Computed values

tetragonal YPO4 by DFT-PBE -> unit cell volume 293.8 Å³, number of atoms in the cell 24
HfO2 [C2/m, No. 12] by vdW-DF-C09 -> unit cell volume (Z = 6) 258.4 Å³
Pt4S7Te [R3m] by MACE-MPA-0 (machine-learned potential) -> unit cell volume (hexagonal axes) 783.1 Å³, number of atoms in the cell 36
Al5PAs4 [Imm2] by DFT-PBEsol -> unit cell volume 448.1 Å³, number of formula units Z 2
AlSc4YN6 [P4mm, No. 99] by MACE-MPA-0 (machine-learned potential) -> unit cell volume 141.3 Å³, number of atoms in the cell 12
Cr2DyBAs [Cmcm, No. 63] by DFT-PBE -> unit cell volume (20 atoms) 298.0 Å³, volume per atom 14.90 Å³
AuF2 [Cmce, No. 64] by r2SCAN+D4 -> unit cell volume 181.7 Å³, number of atoms in the cell 12
CuCo2NbTi [Pmc2_1, No. 26] by DFT-HSE06 -> unit cell volume 133.9 Å³, number of formula units Z 2
U2TlCs3Te6 [C2/m, No. 12] by r2SCAN+rVV10 -> unit cell volume (Z = 2) 989.8 Å³
KBrF2 [R-3m, No. 166] by AM05 -> unit cell volume (hexagonal axes, Z = 3) 300.2 Å³
SnGeSi4C4 [Cm, No. 8] by DFT-r2SCAN -> unit cell volume 261.3 Å³, number of atoms in the cell 20
NbTaTi2Si4 [Pmm2, No. 25] by DFT-PBE -> unit cell volume (8 atoms) 122.3 Å³, volume per atom 15.29 Å³
ZnNiLiSi [F-43m, No. 216] by DFT-r2SCAN -> unit cell volume 185.4 Å³, number of formula units Z 4, volume per atom 11.59 Å³
InAlZr8 [P4/m, No. 83] by MACE-MPA-0 (machine-learned potential) -> unit cell volume 219.1 Å³, number of formula units Z 1
Fe3Mn5 [Cmmm, No. 65] by DFT-r2SCAN -> unit cell volume 202.6 Å³, number of formula units Z 2
AuBaSi3 [I4mm, No. 107] by r2SCAN+SOC -> unit cell volume 205.5 Å³, number of formula units Z 2
Mn2VTa [Fm-3m, No. 225] by DFT-r2SCAN -> unit cell volume (16 atoms) 206.7 Å³
Li2RuF6 [P42/mnm] by DFT-r2SCAN -> unit cell volume (Z = 2) 193.3 Å³
V5O11 [C2, No. 5] by DFT-r2SCAN -> unit cell volume (Z = 2) 409.0 Å³
SnCuAg [I4/mmm, No. 139] by DFT-PBE -> unit cell volume (Z = 4) 228.4 Å³
OsCoCa2O6 [I4/m, No. 87] by BEEF-vdW -> unit cell volume 235.4 Å³, number of formula units Z 2
Al3In3As2Sb4 [P3m1, No. 156] by PET-MAD-S 1.6 (machine-learned potential) -> unit cell volume 359.4 Å³, number of atoms in the cell 12
VMg3N3 [Cmcm, No. 63] by PET-OMAD-S (machine-learned potential) -> unit cell volume 329.1 Å³, number of atoms in the cell 28
RuIrZnGe [F-43m] by DFT-r2SCAN -> unit cell volume (16 atoms) 215.5 Å³, volume per atom 13.47 Å³
LiBO2 [Cmc2_1, No. 36] by DFT-PBEsol -> unit cell volume 153.4 Å³, number of formula units Z 4
SnAu2Ag3 [Fddd, No. 70] by DFT-r2SCAN -> unit cell volume 877.9 Å³, number of formula units Z 8
A15 SnNb3 [Pm-3n, No. 223] by DFT-r2SCAN -> unit cell volume (Z = 2) 149.2 Å³
IrFe3Zr2 [P6_3/mmc, No. 194] by DFT-r2SCAN -> unit cell volume 182.4 Å³, number of atoms in the cell 12
ScLuO3 [R3] by MACE-MPA-0 (machine-learned potential) -> unit cell volume (hexagonal axes, Z = 12) 764.0 Å³
o-MAX AlMo2TiC2 by DFT-r2SCAN -> unit cell volume 144.9 Å³, number of atoms in the cell 12
AlFr3Cl6 [P2_1/m, No. 11] by r2SCAN+rVV10 -> unit cell volume 686.0 Å³, number of atoms in the cell 20
PtPd8Fe2 [C2/m, No. 12] by DFT-r2SCAN -> unit cell volume 322.0 Å³, number of atoms in the cell 22